r2SCAN+rVV10 gives H4MgCdO4 [#12] a unit cell volume of 175.9 Å³ and a number of formula units Z of 2. DFT-PBEsol gives Ti5C2N3 [C2/m] a unit cell volume (20 atoms) of 191.2 Å³.